Calculated properties

With r²SCAN + SOC, we obtain for hole transport in orthorhombic CuGaS2 (copper gallium sulfide) (#31) (remark: The undoped crystal's own electrons and holes change the coefficient by 10 μV/K or more up to 10¹⁹ per cm³ at 300 K, up to 10²⁰ at 600 K and up to 10²⁰ at 900 K, and the second set's often at heavier doping and lower temperature too. Those values, of which some even have their sign reversed, hang on the gap, and on giving electrons and holes the same relaxation time. r2SCAN can close a real gap. HSE06 gives these bands a gap of 0.73 eV) a highest power factor over relaxation time (300 K) of 7.7 ×10¹⁰ W/(m K² s), a highest power factor over relaxation time (600 K) of 14 ×10¹⁰ W/(m K² s) and a highest power factor over relaxation time (900 K) of 18 ×10¹⁰ W/(m K² s).
With r²SCAN, we obtain for hexagonal intermetallic Ag6ZnGa (#187) (at 3 GPa) a change in volume of -2.708 %.
With r²SCAN+rVV10, we obtain for the (10-1) surface of SO3 (P21/c) (ending in 2 O over S, from the bulk band edges) a surface ionization energy of 9.64 eV.
With r²SCAN, we obtain for rhombohedral intermetallic Y3Ir7Ga2 (#166) a field gradient Vzz (Ga) of -10.1 ×10²¹ V/m², a field gradient's asymmetry (Ga) of 0.00, a quadrupole coupling size (Ga) of 41.7 MHz and a highest NQR line (Ga) of 20.8 MHz.
Calculations on monoclinic AgFe(SO4)2 (#12) with r²SCAN+U (remark: has imaginary modes) yield a most imaginary phonon frequency of -14 cm-1 and a highest phonon frequency of 1265 cm-1.
Calculations on AuCu3-type YIn3 (Pm-3m) with PBEsol yield a shear modulus of 30 GPa and a Young's modulus of 77 GPa.
With r²SCAN+U shifted to the HSE06 gap, we obtain for rhombohedral Cs2KMo3F12 (cesium potassium molybdenum fluoride) (#166) a refractive index at long wavelengths of 1.55, an electronic permittivity of 2.40, a refractive index at 589 nm of 1.56, a birefringence at long wavelengths of 0.035, a birefringence at 589 nm of 0.036 and a Abbe number of 50.
With HSE06, we obtain for trigonal RbBiSnBr6 (rubidium bismuth tin bromide) (#149) a calculated least direct gap of 3.19 eV, a calculated band gap with spin-orbit coupling of 2.33 eV and a calculated least direct gap with spin-orbit coupling of 2.36 eV.
Calculations on monoclinic BaAu2BiSb (barium gold bismuth antimonide) (#11) with HSE06 yield a calculated band gap of 0.00 eV.
Calculations on orthorhombic intermetallic Sr3Ni2Ga9 (#71) with r²SCAN yield an interband ε2 (0.5 eV) of 72, an interband ε2 (0.75 eV) of 40, an interband ε2 (1 eV) of 37, an interband ε2 (1.25 eV) of 29, an interband ε2 (1.5 eV) of 24 and an interband ε2 (2 eV) of 21.
Calculations on rhombohedral intermetallic MgZr2 (#166) with r²SCAN yield a width of hyperbolic range of 0.14 eV and a mean interband ε2 from 800 to 2500 nm of 42.
With r²SCAN, we obtain for Hf2Zn (I4/mmm) a mean on site force constant (Hf) of 149 N/m and a mean on site force constant (Zn) of 79 N/m.
Calculations on a F-for-O substitution (FO) (3-fold site) in rhombohedral Na2MnTeO6 (#146) (1 in 24) with HSE06 yield a substitution energy of -1.55 eV.
Calculations on Nd vacancy in Na3NdSc2Te6 (C2/m) with r²SCAN+rVV10 with HSE06 band edges (remark: further charges may be stable) yield a unpaired electrons outside 4f shells (charge +1) of 0.00, a unpaired electrons outside 4f shells (charge -2) of 1 and a unpaired electrons outside 4f shells (charge -3) of 0.00.
Calculations on rhombohedral NaSr2InCl6 (sodium strontium indium chloride) (#146) with r²SCAN+rVV10 shifted to the HSE06 gap yield a refractive index at 589 nm (across c) of 1.77 and a refractive index at 589 nm (along c) of 1.76.
With r²SCAN+rVV10, we obtain for (HfO2)0.514(La2O3)0.215(Al2O3)0.174(ZrO2)0.097 glass (remark: a learned potential made the glass; this method failed its lab check; its conductivities tend to be low) a Allen-Feldman thermal conductivity at 300 K of 0.771 W/(m K) and a thermal diffusivity at 300 K of 0.333 mm²/s.